DFT results

r²SCAN gives rhombohedral AlCr₂VS₆ in R3, No. 146 a field gradient Vzz (Al) of 0.20 ×10²¹ V/m², a field gradient's asymmetry (Al) of 0.00, a quadrupole coupling size (Al) of 0.713 MHz, a highest NQR line (Al) of 0.214 MHz, a field gradient Vzz (V) of 7.01 ×10²¹ V/m² and a field gradient's asymmetry (V) of 0.00.